DFT results

MgZn3O4 (Pmn2_1, orthorhombic) / r²SCAN / largest shear thickness coupling k2: 16.9 % / largest clamped film e31f: 1.34 C/m² / largest harvesting figure: 21.3 GPa
ZnAlAsS (R3m) / r²SCAN / largest shear thickness coupling k2: 0.1 % / largest clamped film e31f: 0.10 C/m² / largest harvesting figure: 0.1 GPa
HgCdS2 (I-42d, tetragonal) / r²SCAN+rVV10 and r²SCAN / largest shear thickness coupling k2: 8.8 % / largest clamped film e31f: 0.62 C/m² / largest harvesting figure: 2.9 GPa
HfZrON2 (I4mm, tetragonal) / r²SCAN / largest shear thickness coupling k2: 0.0 % / largest clamped film e31f: 0.01 C/m² / largest harvesting figure: 0 GPa
AgCuIn2Sn2S8 (Imm2) / r²SCAN / largest shear thickness coupling k2: 0.7 % / largest clamped film e31f: 0.16 C/m² / largest harvesting figure: 0.23 GPa
Na2ZnGeO4 (Pc, monoclinic) / r²SCAN / largest shear thickness coupling k2: 22.8 % / largest clamped film e31f: 1.13 C/m² / largest harvesting figure: 19.0 GPa
half-Heusler HfPdSn / r²SCAN / largest shear thickness coupling k2: 0.1 % / largest clamped film e31f: 0.13 C/m² / largest harvesting figure: 0.1 GPa
Cd4TeSe3 (R3m, rhombohedral) / r²SCAN+rVV10 and r²SCAN / largest shear thickness coupling k2: 1.6 % / largest clamped film e31f: 0.20 C/m² / largest harvesting figure: 0.4 GPa
Ag2WS4 (P-42m, tetragonal) / r²SCAN+rVV10 and r²SCAN / largest shear thickness coupling k2: 0.5 % / largest clamped film e31f: 0.07 C/m² / largest harvesting figure: 0.1 GPa
Mg3B7O13F boracite / r²SCAN / largest shear thickness coupling k2: 1.4 % / largest clamped film e31f: 0.31 C/m² / largest harvesting figure: 1.8 GPa
half-Heusler LiAlSi / r²SCAN / largest shear thickness coupling k2: 2.3 % / largest clamped film e31f: 0.48 C/m² / largest harvesting figure: 1.6 GPa
Bi2GeO5 (Cm, monoclinic) / r²SCAN / largest shear thickness coupling k2: 45.4 % / largest clamped film e31f: 3.10 C/m² / largest harvesting figure: 27.4 GPa
Y4Al4O11 (Pm, monoclinic) / r²SCAN / largest shear thickness coupling k2: 0.7 % / largest clamped film e31f: 0.56 C/m² / largest harvesting figure: 1.8 GPa
BaCa2Y6O12 (P-6, hexagonal) / r²SCAN / largest shear thickness coupling k2: 0.4 % / largest clamped film e31f: 0.31 C/m² / largest harvesting figure: 0.51 GPa
AgInGa4Te8 (C2, monoclinic) / r²SCAN+rVV10 and r²SCAN / largest shear thickness coupling k2: 0.2 % / largest clamped film e31f: 0.11 C/m² / largest harvesting figure: 0.11 GPa
Bi2MgMnO6 (R3) / r²SCAN+U and HSE06 / largest shear thickness coupling k2: 28.8 % / largest clamped film e31f: 3.65 C/m² / largest harvesting figure: 23.2 GPa
ScTaIr2Sb2 (Pmn2_1, orthorhombic) / r²SCAN / largest shear thickness coupling k2: 0.7 % / largest clamped film e31f: 0.37 C/m² / largest harvesting figure: 0.71 GPa
SrCoOSe (P6_3mc, hexagonal) / r²SCAN and HSE06 / largest shear thickness coupling k2: 1.4 % / largest clamped film e31f: 0.17 C/m² / largest harvesting figure: 0.35 GPa
BiSbTe3 (R3m, rhombohedral) / r²SCAN+rVV10 and r²SCAN / largest shear thickness coupling k2: 0.5 % / largest clamped film e31f: 0.36 C/m² / largest harvesting figure: 0.1 GPa
CuZn3InS5 (P1) / r²SCAN / largest shear thickness coupling k2: 1.0 % / largest clamped film e31f: 0.25 C/m² / largest harvesting figure: 0.8 GPa
CsBeAsO4 (Pna2_1, orthorhombic) / r²SCAN / largest shear thickness coupling k2: 3.2 % / largest clamped film e31f: 0.36 C/m² / largest harvesting figure: 2.3 GPa
LaY3O6 (C2, monoclinic) / r²SCAN / largest shear thickness coupling k2: 0.2 % / largest clamped film e31f: 0.13 C/m² / largest harvesting figure: 0.1 GPa